At the DFT (r2SCAN) level, CeCuGe (P63/mmc) (remark: the magnetic order is undecided) shows a magnetic moment per formula unit of 1.03 μB.
According to DFT (PBEsol), Ti$_{6}$ZnSb (P-6m2, #187) has a magnetic moment per formula unit of 0.00 μB.
According to DFT (r2SCAN), HfNi$_{4}$ (P4/mmm, #123) has a magnetic moment per formula unit of 0.76 μB.
At the DFT (r2SCAN) level, Hf(AsO4)Cl (P4/n) shows a magnetic moment per formula unit of 0.00 μB.
At the DFT (r2SCAN) level, Ba$_{2}$IrAu$_{2}$ (Cmcm, #63) shows a magnetic moment per formula unit of 0.00 μB.
According to DFT (r2SCAN), Pd$_{2}$I$_{3}$Br (P-1, #2) has a magnetic moment per formula unit of 0.00 μB.
At the vdW-DF3-opt2 level, CsCaInS3 (C2/c) shows a magnetic moment per formula unit of 0.00 μB.
At the MS-B86bl level, HfCo$_{2}$Ag (P4/mmm, #123) (remark: another spin order may be lower) shows a magnetic moment per formula unit of 0.90 μB.